Computed values

When VO2F in Cc is calculated with PBEsol, the maximum longitudinal piezoelectric constant e33 is 2.05 C/m², the maximum longitudinal piezoelectric strain coefficient is 52.2 pC/N, the g33,max is 314.6 mV m/N, the largest shear component of the piezoelectric tensor dij is 72.6 pC/N, the hydrostatic piezoelectric coefficient dh is 37.7 pC/N and the maximum electromechanical coupling coefficient k_t² is 52.9 %.
When LiAlH4 in I-4 is calculated with r²SCAN, the maximum longitudinal piezoelectric constant e33 is 0.13 C/m², the highest e31,f of a substrate-clamped film is 0.20 C/m², the max. harvester FoM e31,f²/ε is 1.2 GPa and the hydrostatic piezoelectric coefficient dh is 0.0 pC/N.
We ran r²SCAN on KSCN in Ima2 and found that its maximum longitudinal piezoelectric constant e33 is 0.24 C/m², its highest e31,f of a substrate-clamped film is 0.35 C/m², its max. harvester FoM e31,f²/ε is 2.0 GPa, its hydrostatic piezoelectric coefficient dh is 4.7 pC/N and its minimum principal piezoelectric strain coefficient for a field along the polar axis is -5.3 pC/N.
We ran r2SCAN+rVV10 on KLi6I7 in Cmc2_1 and found that its maximum longitudinal piezoelectric constant e33 is 0.27 C/m², its maximum longitudinal piezoelectric strain coefficient is 23.7 pC/N, its g33,max is 440.0 mV m/N, its largest shear component of the piezoelectric tensor dij is 31.2 pC/N, its hydrostatic piezoelectric coefficient dh is 1.3 pC/N and its maximum electromechanical coupling coefficient k_t² is 6.9 %.
We ran r²SCAN on Ba(OH)I in R3m and found that its maximum longitudinal piezoelectric constant e33 is 0.29 C/m², its hydrostatic piezoelectric coefficient dh is 1.8 pC/N, its maximum electromechanical coupling coefficient k_t² is 3.7 %, its minimum principal piezoelectric strain coefficient for a field along the polar axis is -2.0 pC/N and its highest e31,f of a substrate-clamped film is 0.48 C/m².
We ran r²SCAN on Na2GeS3 in Cmc21 and found that its maximum longitudinal piezoelectric constant e33 is 0.40 C/m², its maximum longitudinal piezoelectric strain coefficient is 10.0 pC/N, its g33,max is 124.5 mV m/N, its largest shear component of the piezoelectric tensor dij is 11.7 pC/N, its hydrostatic piezoelectric coefficient dh is 3.3 pC/N and its maximum electromechanical coupling coefficient k_t² is 4.0 %.
We ran r²SCAN on Na2Sr2Ti4VSi2O16(PO4) in C2 and found that its maximum longitudinal piezoelectric constant e33 is 7.79 C/m², its maximum longitudinal piezoelectric strain coefficient is 53.0 pC/N, its g33,max is 47.2 mV m/N, its largest shear component of the piezoelectric tensor dij is 69.2 pC/N, its hydrostatic piezoelectric coefficient dh is 32.6 pC/N and its maximum electromechanical coupling coefficient k_t² is 26.0 %.